[r2SCAN+U] CuMg6CoO8 (P4/mmm): energy above the ground-state hull = 21 meV per atom, electronic density of states at the Fermi level N(E_F) = 0.06 per eV per atom, bare electronic specific heat coefficient γ = 2.2 mJ/(mol K²), ρ_calc = 4.40 g/cm3
[r²SCAN] orthorhombic VMnB₂ (Pnma): energy above the ground-state hull = 237 meV per atom, cohesive energy E_c = 5.53 eV per atom, electronic density of states at the Fermi level N(E_F) = 0.51 per eV per atom, bare electronic specific heat coefficient γ = 4.76 mJ/(mol K²), ρ_calc = 5.96 g/cm3
[r²SCAN] monoclinic Sr₃GaAl₃ (C2/m): energy above the ground-state hull = 53 meV per atom, cohesive energy E_c = 3.02 eV per atom, electronic density of states at the Fermi level N(E_F) = 0.41 per eV per atom, bare electronic specific heat coefficient γ = 6.72 mJ/(mol K²), ρ_calc = 3.34 g/cm3
[r²SCAN] Rh2SnGe (P21/c): energy above the ground-state hull = 0.0 meV per atom, cohesive energy E_c = 5.06 eV per atom, electronic density of states at the Fermi level N(E_F) = 0.43 per eV per atom, bare electronic specific heat coefficient γ = 4.04 mJ/(mol K²), ρ_calc = 9.80 g/cm3, energy of formation including the spin-orbit interaction = -0.549 eV per atom
[r²SCAN] orthorhombic MoNiAs (Pnma): energy above the ground-state hull = 81 meV per atom, cohesive energy E_c = 4.56 eV per atom, electronic density of states at the Fermi level N(E_F) = 0.50 per eV per atom, bare electronic specific heat coefficient γ = 3.57 mJ/(mol K²), ρ_calc = 9.44 g/cm3
[r²SCAN] orthorhombic Pd₂In (Pnma): energy above the ground-state hull = 0.0 meV per atom, cohesive energy E_c = 4.10 eV per atom, electronic density of states at the Fermi level N(E_F) = 0.40 per eV per atom, bare electronic specific heat coefficient γ = 2.85 mJ/(mol K²), ρ_calc = 10.98 g/cm3
[r²SCAN] CaAu2Ge (Cmcm): energy above the ground-state hull = 47 meV per atom, cohesive energy E_c = 3.78 eV per atom, electronic density of states at the Fermi level N(E_F) = 0.33 per eV per atom, bare electronic specific heat coefficient γ = 3.08 mJ/(mol K²), ρ_calc = 10.43 g/cm3, energy of formation including the spin-orbit interaction = -0.585 eV per atom
[r²SCAN] monoclinic Y₂CoSb (P2₁/m): energy above the ground-state hull = 126 meV per atom, cohesive energy E_c = 4.53 eV per atom, electronic density of states at the Fermi level N(E_F) = 0.58 per eV per atom, bare electronic specific heat coefficient γ = 5.48 mJ/(mol K²), ρ_calc = 6.11 g/cm3, energy of formation including the spin-orbit interaction = -0.650 eV per atom
[r²SCAN] monoclinic Sc₄Cr₂Ga₃C₃ (C2/c): energy above the ground-state hull = 44 meV per atom, cohesive energy E_c = 5.06 eV per atom, electronic density of states at the Fermi level N(E_F) = 0.31 per eV per atom, bare electronic specific heat coefficient γ = 8.8 mJ/(mol K²), ρ_calc = 5.07 g/cm3
[r²SCAN] Zr4ReZn3 (P4/mmm): energy above the ground-state hull = 0.0 meV per atom, cohesive energy E_c = 4.68 eV per atom, electronic density of states at the Fermi level N(E_F) = 0.40 per eV per atom, bare electronic specific heat coefficient γ = 7.60 mJ/(mol K²), ρ_calc = 8.46 g/cm3, energy of formation including the spin-orbit interaction = -0.335 eV per atom
[r²SCAN] tetragonal Cu₅Zn₂Ga (I4/mmm): energy above the ground-state hull = 9 meV per atom, cohesive energy E_c = 3.26 eV per atom, electronic density of states at the Fermi level N(E_F) = 0.26 per eV per atom, bare electronic specific heat coefficient γ = 4.96 mJ/(mol K²), ρ_calc = 8.75 g/cm3
[r²SCAN] orthorhombic Ca₃Mg₄Sn₄ (Immm): energy above the ground-state hull = 14 meV per atom, cohesive energy E_c = 2.93 eV per atom, electronic density of states at the Fermi level N(E_F) = 0.13 per eV per atom, bare electronic specific heat coefficient γ = 3.5 mJ/(mol K²), ρ_calc = 3.95 g/cm3, energy of formation including the spin-orbit interaction = -0.557 eV per atom
[r²SCAN] hexagonal CaAgIn (P6̄2m): energy above the ground-state hull = 19 meV per atom, cohesive energy E_c = 2.89 eV per atom, electronic density of states at the Fermi level N(E_F) = 0.53 per eV per atom, bare electronic specific heat coefficient γ = 3.75 mJ/(mol K²), ρ_calc = 5.96 g/cm3
[r²SCAN] triclinic TiV₁₅O₂₄ (P1): energy above the ground-state hull = 0.0 meV per atom, cohesive energy E_c = 6.27 eV per atom, electronic density of states at the Fermi level N(E_F) = 0.21 per eV per atom, bare electronic specific heat coefficient γ = 20.0 mJ/(mol K²), ρ_calc = 4.99 g/cm3
[r²SCAN] tetragonal Y₂Pd₃CuAl₄ (P4̄m2): energy above the ground-state hull = 51 meV per atom, cohesive energy E_c = 4.66 eV per atom, electronic density of states at the Fermi level N(E_F) = 0.61 per eV per atom, bare electronic specific heat coefficient γ = 14.4 mJ/(mol K²), ρ_calc = 6.11 g/cm3
[r²SCAN] monoclinic La₅Pt (Cm): energy above the ground-state hull = 79 meV per atom, cohesive energy E_c = 4.61 eV per atom, electronic density of states at the Fermi level N(E_F) = 0.92 per eV per atom, bare electronic specific heat coefficient γ = 12.96 mJ/(mol K²), ρ_calc = 7.01 g/cm3, energy of formation including the spin-orbit interaction = -0.379 eV per atom
[r²SCAN] orthorhombic Sc₆MgAl₅ (Cmmm): energy above the ground-state hull = 1 meV per atom, cohesive energy E_c = 4.08 eV per atom, electronic density of states at the Fermi level N(E_F) = 0.43 per eV per atom, bare electronic specific heat coefficient γ = 12.1 mJ/(mol K²), ρ_calc = 3.01 g/cm3
[r²SCAN] orthorhombic Ta₂NiPd₆ (Fmmm): energy above the ground-state hull = 98 meV per atom, cohesive energy E_c = 5.36 eV per atom, electronic density of states at the Fermi level N(E_F) = 0.73 per eV per atom, bare electronic specific heat coefficient γ = 15.57 mJ/(mol K²), ρ_calc = 12.98 g/cm3, energy of formation including the spin-orbit interaction = -0.341 eV per atom
[r²SCAN] orthorhombic Zr₃ZnN (Cmcm): energy above the ground-state hull = 0.0 meV per atom, cohesive energy E_c = 5.68 eV per atom, electronic density of states at the Fermi level N(E_F) = 0.67 per eV per atom, bare electronic specific heat coefficient γ = 7.90 mJ/(mol K²), ρ_calc = 6.85 g/cm3
[r²SCAN] orthorhombic CeZn₂ (Imma): energy above the ground-state hull = 0.0 meV per atom, cohesive energy E_c = 2.66 eV per atom, electronic density of states at the Fermi level N(E_F) = 1.04 per eV per atom, bare electronic specific heat coefficient γ = 7.38 mJ/(mol K²), ρ_calc = 7.08 g/cm3
[r²SCAN] Ti12ZnSn3 (Pmmm): energy above the ground-state hull = 22 meV per atom, cohesive energy E_c = 4.49 eV per atom, electronic density of states at the Fermi level N(E_F) = 0.80 per eV per atom, bare electronic specific heat coefficient γ = 30.2 mJ/(mol K²), ρ_calc = 5.87 g/cm3, energy of formation including the spin-orbit interaction = -0.270 eV per atom
[r2SCAN+rVV10] monoclinic KV₅Te₈ (C2/m): energy above the ground-state hull = 9 meV per atom, cohesive energy E_c = 3.90 eV per atom, electronic density of states at the Fermi level N(E_F) = 0.38 per eV per atom, bare electronic specific heat coefficient γ = 12.5 mJ/(mol K²), ρ_calc = 5.91 g/cm3, energy of formation including the spin-orbit interaction = -0.637 eV per atom
[r²SCAN] tetragonal La₂Pd₃Zn₄Al (P4̄m2): energy above the ground-state hull = 58 meV per atom, cohesive energy E_c = 3.59 eV per atom, electronic density of states at the Fermi level N(E_F) = 0.52 per eV per atom, bare electronic specific heat coefficient γ = 12.2 mJ/(mol K²), ρ_calc = 7.57 g/cm3
[r²SCAN] hexagonal Ba₅Au₃ (P6₃/mcm): energy above the ground-state hull = 33 meV per atom, cohesive energy E_c = 3.15 eV per atom, electronic density of states at the Fermi level N(E_F) = 0.78 per eV per atom, bare electronic specific heat coefficient γ = 14.72 mJ/(mol K²), ρ_calc = 6.93 g/cm3, energy of formation including the spin-orbit interaction = -0.590 eV per atom